{"formula": "orthorhombic Cs5GeAs3", "sg": "Pnma", "xc": "HSE06", "theoretical smallest direct gap [eV]": 1.48, "theoretical band gap with SOC [eV]": 1.35}
{"formula": "tetragonal CoRhPt", "sg": "I4mm", "xc": "r2SCAN", "log-log slope of magnetic moment versus volume": 0.49, "bulk modulus (K) [GPa]": 236}
{"formula": "rhombohedral Pt2Te3", "sg": "R-3m", "xc": "r2SCAN+rVV10", "remark": "without LO-TO splitting", "highest Γ-point phonon frequency [cm-1]": 179}
{"formula": "orthorhombic Nb6V3Ni3C2", "sg": "Imm2", "xc": "r2SCAN", "partial DOS of Nb 4d states at EF per eV and Nb atom": 0.61, "partial DOS of V 3d states at EF per eV and V atom": 0.72, "partial DOS of Ni 3d states at EF per eV and Ni atom": 0.56, "partial DOS of C 2p states at EF per eV and C atom": 0.067}
{"formula": "hexagonal Ti3RhIrIn3", "sg": "P-6", "xc": "r2SCAN", "G [GPa]": 69.0, "Young modulus [GPa]": 178, "Poisson ratio": 0.29, "volumetric mass density [g cm⁻³]": 9.23, "bulk modulus (K) [GPa]": 142, "universal anisotropy index A^U": 0.05}
{"formula": "Ta2V3Si", "sg": "P63/mmc", "case": "neutral Si vacancy, Si-rich", "xc": "r2SCAN", "remark": "ends as V on Si's site beside a vacancy of V", "formation energy E_f [eV]": 3.85}
{"formula": "tetragonal Sc4HfAg3(0 0 1) slab", "sg": "P4/mmm", "case": "outermost layer Sc, subsurface Hf", "xc": "r2SCAN", "work function [eV]": 2.81}
{"formula": "orthorhombic CsRbCuAs", "sg": "Ama2", "xc": "r2SCAN+rVV10 shifted to the HSE06 gap", "zero-frequency electronic refractive index": 2.52, "ε∞": 6.34, "optical constant n at 589 nm": 3.16, "long-wavelength birefringence": 0.309, "double refraction for 589 nm light": 0.745, "absorption threshold for vertical transitions at α = 1 μm⁻¹ [eV]": 1.97}
{"formula": "tetragonal Rh9Co2Zn", "sg": "P4/mmm", "case": "neutral O interstitial, 48-atom cell", "xc": "HISS", "remark": "doubtful: the cells may be in different spin or electronic states, so their differences needn't come from the stated change", "total magnetization of the cell [μ_B]": 25.82}
{"formula": "monoclinic AuAsTe(1 0 0) slab", "sg": "C2/m", "case": "11.9 Å film", "xc": "PET-MAD-S 1.6 (machine-learned potential)", "specific surface energy [J/m^2]": 0.02}
{"formula": "BaSr4Mg", "sg": "P4/mmm", "xc": "r2SCAN", "saturation magnetization [T]": 0.001}
{"formula": "rhombohedral barium hexafluorohafnate (BaHfF6)", "sg": "R-3m", "xc": "PET-MAD-S 1.6 (machine-learned potential)", "lowest optical phonon frequency at Γ (imaginary shown as negative) [cm-1]": -66.47}
{"formula": "Ti4InN2", "sg": "Cmcm", "case": "(011) surface", "xc": "r2SCAN", "specific surface energy [J/m^2]": 1.82}
{"formula": "TaVO5", "sg": "P21/c", "case": "Cl on O's site, site 4e at 0.42 0.24 0.55", "xc": "r2SCAN with HSE06 band edges", "remark": "further charges may be stable", "photoluminescence linewidth at 300 K for recombination of a valence-band hole with the defect in charge state 0 [eV]": 0.73}
{"formula": "orthorhombic MgAg5", "sg": "Amm2", "xc": "r2SCAN", "imaginary dielectric function ε2 (interband only) at 3 eV": 1.8, "imaginary dielectric function ε2 (interband only) at 5 eV": 3.6}
{"formula": "rhombohedral Ca3Ag4", "sg": "R-3", "xc": "r2SCAN", "ΔEf [eV per atom]": -0.26}
{"formula": "orthorhombic NaCdVO4", "sg": "Cmcm", "xc": "r2SCAN", "highest longitudinal-optic (LO) polar mode frequency [cm-1]": 960}
{"formula": "monoclinic PbLa2ThW4O14", "sg": "C2/m", "xc": "r2SCAN+U", "net magnetic moment μ [μB/atom]": 0.36}
{"formula": "Au4Sn2GeBi", "sg": "I4/mmm", "xc": "r2SCAN", "reflectance at 450 nm [%]": 84, "reflectance at 550 nm [%]": 82, "reflectance at 633 nm [%]": 80, "reflectance at 650 nm [%]": 80}
{"formula": "amorphous Te42As31Ge27", "xc": "r2SCAN with HSE06's shift", "remark": "a learned potential made the glass", "index of refraction (n) for 1550 nm light": 4.178}
{"formula": "hexagonal NbNi6Ge6", "sg": "P6/mmm", "xc": "MACE-MPA-0 (machine-learned potential)", "average volume per atom [A^3/atom]": 13.5}
{"formula": "rhombohedral MgAsSe3", "sg": "R-3", "xc": "r2SCAN+rVV10", "layer strain upon isolation from the bulk [%]": 0.0, "bulk layer spacing d [Å]": 6.79, "closest interlayer contact distance [Å]": 3.91}
{"formula": "tetragonal Ba2SeH2", "sg": "I4/mmm", "xc": "r2SCAN+D3(BJ)", "ΔEf [eV per atom]": -1.33}
{"formula": "orthorhombic CaLaPdGa", "sg": "Amm2", "xc": "r2SCAN", "G [GPa]": 13.1, "Young modulus [GPa]": 36.1, "Poisson ratio": 0.38, "volumetric mass density [g cm⁻³]": 5.70, "bulk modulus (K) [GPa]": 49.4, "universal anisotropy index A^U": 1.4}
{"formula": "triclinic bismuth diselenide (BiSe2)", "sg": "P-1", "case": "at 2 GPa", "xc": "r2SCAN+D3(BJ)", "average volume per atom [A^3/atom]": 27.5}
{"formula": "orthorhombic SrCu2GeSe4", "sg": "I222", "xc": "HSE06", "theoretical smallest direct gap [eV]": 0.76, "theoretical band gap with SOC [eV]": 0.77, "theoretical smallest direct gap including spin–orbit coupling (SOC) [eV]": 0.77}
{"formula": "trigonal Ac3InGa5O14", "sg": "P321", "xc": "r2SCAN", "product of resistivity and electron mean free path along the least favourable axis [×10⁻¹⁶ Ω m²]": 131, "spin polarization of the current [%]": -100}
{"formula": "monoclinic Y8PdZn2", "sg": "C2/m", "xc": "r2SCAN", "theoretical energy gap [eV]": 0.00}
{"formula": "hexagonal Sc2RhAs2", "sg": "P63/mmc", "xc": "r2SCAN", "λ at the reflectance dip [nm]": 710, "minimum reflectance of the dip [%]": 43}
{"formula": "cubic Be3CdTe4", "sg": "P-43m", "case": "on the lattice of Be3ZnTe4", "xc": "WC", "remark": "without LO-TO splitting", "highest Γ-point phonon frequency [cm-1]": 512}
{"formula": "orthorhombic Sr3Pd6Sb5", "sg": "Pmmn", "xc": "r2SCAN", "average QTAIM atomic volume of Sr [Å^3]": 18.8, "average QTAIM atomic volume of Pd [Å^3]": 21.9, "average QTAIM atomic volume of Sb [Å^3]": 27.2}
{"formula": "BiTeF", "sg": "P3m1", "xc": "HSE06+D3", "theoretical energy gap [eV]": 1.70}